DFT results

trigonal Ti3CAsN (P-3m1)
functional: r²SCAN
elastic stiffness constant C11: 364 GPa
elastic stiffness constant C12: 117 GPa
elastic stiffness constant C13: 140 GPa
elastic stiffness constant C33: 369 GPa
elastic stiffness constant C44: 166 GPa
elastic stiffness constant C14: 0.7 GPa

triclinic disodium tetratellurite (P-1)
functional: r²SCAN
elastic stiffness constant C11: 113 GPa
elastic stiffness constant C12: 14.3 GPa
elastic stiffness constant C13: 18.1 GPa
elastic stiffness constant C22: 50.1 GPa
elastic stiffness constant C23: 15.0 GPa
elastic stiffness constant C33: 59.6 GPa